Pa-3 CuS2(100) on Fm-3m Li2Te(111)
functional: r2SCAN+rVV10 with HSE06 band edges
remark: this method failed a lab check: a barrier's change between two metals on one substrate
electron barrier: 2.88 eV
hole barrier: 0.0350 eV

BAs(001) with an YSi overlayer
functional: r2SCAN with HSE06 band edges
remark: this method failed a lab check: a barrier's change between two contacts on one III–V crystal; this method failed a lab check: a barrier's change between two nitrides or other such compounds on Si or Ge
electron barrier: 0.985 eV
hole barrier: 0.776 eV

RhTe2/single-layer SnSe
functional: r2SCAN+rVV10 with HSE06 band edges
remark: this method failed a lab check: a barrier's change between two contacts, against spectra
electron barrier: 1.31 eV
hole barrier: 0.236 eV

Pnma NiSi(001) on Pca21 HfO2(100)
functional: r2SCAN+rVV10 with HSE06 band edges
remark: this method failed a lab check: a barrier's change between two metals on one substrate
electron barrier: 1.48 eV
hole barrier: 4.56 eV

Nb3Pt(110) on ZrS3(001)
functional: r2SCAN+rVV10 with HSE06 band edges
remark: this method failed a lab check: a barrier's change between two metals on one substrate
electron barrier: 0.0310 eV
hole barrier: 1.94 eV

NbC(100)/single-layer GaTe
functional: r2SCAN+rVV10 with HSE06 band edges
remark: this method failed a lab check: a barrier's change between two contacts, against spectra
electron barrier: 0.319 eV
hole barrier: 1.804 eV

monolayer antimonene on As(0001)
functional: r2SCAN+rVV10 with HSE06 band edges
remark: this method failed a lab check: a barrier's change between two contacts, against spectra
electron barrier: 0.72 eV
hole barrier: 0.75 eV

Ga substituting for Ge at the NiGe(001)/Ge(001) interface, 1.03×10¹⁴ per cm²
functional: DFT (r2SCAN)
remark: the Fermi level reaches a band edge; an idealized interface; this method failed its lab check
electron barrier: 0.37 eV
hole barrier: -0.02 eV

HfSi(001) on monoclinic HfO2(10-1), lattice match 2
functional: r2SCAN+rVV10 with HSE06 band edges
remark: this method failed a lab check: a barrier's change between two metals on one substrate
electron barrier: 0.970 eV
hole barrier: 4.70 eV

TaN(10-11) [P-62m] on cubic BN(100), lattice match 2
functional: r2SCAN+rVV10 with HSE06 band edges
remark: this method failed a lab check: a barrier's change between two metals on one substrate
electron barrier: 2.94 eV
hole barrier: 2.85 eV

FeSn(0001) on AlSb(111)B
functional: r2SCAN+rVV10 with HSE06 band edges
remark: this method failed a lab check: a barrier's change between two metals on one substrate
electron barrier: 1.07 eV
hole barrier: 0.485 eV

Pm-3m MgAg(110) on P42/nmc ZrO2(001), fit 2
functional: r2SCAN+rVV10 with HSE06 band edges
remark: this method failed a lab check: a barrier's change between two metals on one substrate
electron barrier: 0.638 eV
hole barrier: 5.05 eV

P6222 NbGe2(0001) on F-43m InAs(111)A
functional: r2SCAN+rVV10 with HSE06 band edges
remark: this method failed a lab check: a barrier's change between two metals on one substrate
electron barrier: -0.0889 eV
hole barrier: 0.380 eV

CdTe(110) with a RhIn overlayer
functional: r2SCAN with HSE06 band edges
remark: this method failed its lab check
electron barrier: 0.02 eV
hole barrier: 1.23 eV

Ge(110) with an IrSn2 overlayer
functional: r2SCAN with HSE06 band edges
remark: this method failed its lab check
electron barrier: 0.63 eV
hole barrier: 0.02 eV

PdCu3(110) on ScAlN2(100) [wurtzite (11-20)], lattice match 4
functional: r2SCAN+rVV10 with HSE06 band edges
remark: this method failed a lab check: a barrier's change between two metals on one substrate
electron barrier: 2.58 eV
hole barrier: 1.63 eV

MgCu2 on c-BN(110)
functional: r2SCAN with HSE06 band edges
remark: this method failed its lab check
electron barrier: 1.98 eV
hole barrier: 3.80 eV

Ba0.6Ti0.4O1.2N0.13/GaN insulator-semiconductor interface
functional: r2SCAN with hybrid band edges
remark: a learned potential made the glass; this method failed a lab check: barrier for electrons
electron barrier: 1.837 eV

AlGaN2(000-1) with a TiIr overlayer
functional: r2SCAN with HSE06 band edges
remark: this method failed its lab check
electron barrier: 1.68 eV
hole barrier: 2.50 eV

AlGaN2(000-1) with a VZn3 overlayer
functional: r2SCAN with HSE06 band edges
remark: this method failed its lab check
electron barrier: 2.59 eV

P63/mmc Cr2AlC(0001) on Cmc21 Gd3GaO6(110)
functional: r2SCAN+rVV10 with HSE06 band edges
remark: this method failed a lab check: a barrier's change between two metals on one substrate; 4f levels left out
electron barrier: 2.16 eV
hole barrier: 3.16 eV

Pa(101) on Rb2Te(111)
functional: r2SCAN+rVV10 with HSE06 band edges
remark: this method failed a lab check: a barrier's change between two metals on one substrate
electron barrier: -0.05 eV
hole barrier: 2.57 eV

Si(100) with a ZrSi2 overlayer, with interfacial Zn
functional: r2SCAN with HSE06 band edges
remark: this method failed its lab check
electron barrier: 0.59 eV
hole barrier: 0.53 eV

AlN(0001) with a Pd5In3 overlayer
functional: r2SCAN with HSE06 band edges
remark: this method failed its lab check
electron barrier: 2.61 eV
hole barrier: 3.00 eV

Au(111) on Pd3P2S8(0001)
functional: r2SCAN+rVV10 with HSE06 band edges
remark: this method failed a lab check: a barrier's change between two metals on one substrate
electron barrier: 0.405 eV
hole barrier: 2.12 eV

N-terminated diamond(100) with an Al overlayer
functional: r2SCAN with HSE06 band edges
remark: this method failed its lab check
electron barrier: 3.30 eV
hole barrier: 2.00 eV

Nb(111) on PbBr2(001)
functional: r2SCAN+rVV10 with HSE06 band edges
remark: this method failed a lab check: a barrier's change between two metals on one substrate
electron barrier: 0.475 eV
hole barrier: 3.04 eV

Co2MnSi(111) on hexagonal MoTe2(0001)
functional: r2SCAN+rVV10 with HSE06 band edges
remark: this method failed a lab check: a barrier's change between two metals on one substrate
electron barrier: 0.37 eV
hole barrier: 0.83 eV

monolayer WSe2 on Mg(0001)
functional: r2SCAN+rVV10 with HSE06 band edges
remark: this method failed a lab check: a barrier's change between two contacts, against spectra
electron barrier: 0.635 eV
hole barrier: 1.11 eV